First-principles data

1. orthorhombic In1 Na1 Te2 (space group Ibam, no. 72): r2SCANh magnetic moment 0.00 μB per atom
2. tetragonal K1 Tb1 Te4 (space group P4/nbm, no. 125): HSE (remark: 4f moments left out) magnetic moment 0.00 μB per atom
3. monoclinic Mo1 O4 Pr1 (space group C2/c, no. 15): r²SCAN (remark: 4f moments left out; the magnetic order is undecided) magnetic moment 0.00 μB per atom
4. YCo3Ga2 (space group P-62m): r²SCAN magnetic moment 0.00 μB per atom
5. monoclinic Ac1 Np2 Te6 Tl3 (space group C2/m, no. 12): r2SCAN+rVV10 magnetic moment 0.67 μB per atom
6. TaCo2 (space group Fd-3m), +0.75% biaxial strain in the (001) plane: HSE magnetic moment 0.83 μB per atom
7. rutile-type ruthenium(IV) oxide: r²SCAN magnetic moment 0.00 μB per atom
8. AgTaF8 (space group Pbcn): r2SCAN+rVV10 magnetic moment 0.00 μB per atom
9. Chevrel-phase YbMo6S8: r²SCAN (remark: the magnetic order is undecided) magnetic moment 0.04 μB per atom
10. hexagonal H1 S1 Y1 (space group P-6m2, no. 187): r²SCAN magnetic moment 0.00 μB per atom
11. CaCrMnP2 (space group I-4m2): MS-PBEl magnetic moment 0.71 μB per atom
12. CsPrTeCl2 (space group Pnma): r2SCAN+rVV10 (remark: 4f moments left out) magnetic moment 0.00 μB per atom
13. trigonal Sr3NiNb2O9 (strontium nickel niobate) (space group P-3m1, no. 164): r2SCAN+U magnetic moment 0.00 μB per atom
14. triclinic Ca1 O3 V1 (space group P-1, no. 2): r2SCAN+U magnetic moment 0.00 μB per atom
15. orthorhombic Fe1 H1 Sn1 (space group Pmma, no. 51): HSE magnetic moment 0.66 μB per atom
16. tetragonal Co1 Ni2 Ru5 (space group I4/mmm, no. 139): GGA-PBEsol (remark: doubtful) magnetic moment 0.21 μB per atom
17. MoNi3 (space group R-3m): DFT-LDA magnetic moment 0.21 μB per atom
18. monoclinic Ge3 La2 V2 (space group P2/m, no. 10): r²SCAN magnetic moment 0.00 μB per atom
19. Zn2TeO5 (space group C2/c): r2SCAN+rVV10 magnetic moment 0.00 μB per atom
20. monoclinic Co1 Mn1 Nd2 O6 (space group C2/m, no. 12): r2SCAN+U (remark: 4f moments left out) magnetic moment 0.60 μB per atom
21. pyrite-type magnesium ditelluride: r2SCAN0 magnetic moment 0.00 μB per atom
22. trigonal Cs3 O6 Rb1 Se2 (space group P-3m1, no. 164): r2SCAN+rVV10 magnetic moment 0.00 μB per atom
23. cubic Ga1 Ho4 S3 (space group Pm-3m, no. 221): r²SCAN (remark: 4f moments left out) magnetic moment 0.00 μB per atom
24. hexagonal C1 Cs2 F2 O3 Pb2 Po1 (space group P-6m2, no. 187): r²SCAN magnetic moment 0.00 μB per atom
25. Ti8FeRh3 (space group P4/mmm): r²SCAN magnetic moment 0.01 μB per atom
26. orthorhombic Mo1 Pt4 V1 (space group Pmmm, no. 47): r²SCAN magnetic moment 0.00 μB per atom
27. Heusler MnCo2Ti: GGA-PBEsol magnetic moment 1.22 μB per atom
28. K2NaVF6 (space group R-3m): r2SCAN+U magnetic moment 0.20 μB per atom
29. tetragonal BaMn2As2 (barium manganese arsenide) (space group I4/mmm, no. 139): r2SCAN+rVV10 magnetic moment 0.00 μB per atom
30. orthorhombic Ag1 As1 Hg1 O4 (space group Fdd2, no. 43): r2SCAN+rVV10 magnetic moment 0.00 μB per atom
31. CsCe2Cl6 (space group C2): r2SCAN+U (remark: the magnetic order is undecided) magnetic moment 0.33 μB per atom
32. tetragonal Mn1 Rh1 Sn4 (space group I422, no. 97): r²SCAN magnetic moment 0.00 μB per atom